La2Cu2PbSn in P-6m2, under biaxial strain of -0.8% in the (0001) plane; DFT-PBEsol; average DOS within approximately ±0.2 eV of the Fermi level 0.331 states/eV per atom; total energy per atom referenced to zero strain 1.495 meV/atom; mean in-plane normal stress in the tension-positive convention -1.221 GPa
BaCaTe4 in P4/nbm, electrons; HSE06 + SOC; (S²σ/τ)_max at T = 300 K 41 ×10¹⁰ W/(m K² s); (S²σ/τ)_max at T = 600 K 110 ×10¹⁰ W/(m K² s); (S²σ/τ)_max at T = 900 K 150 ×10¹⁰ W/(m K² s)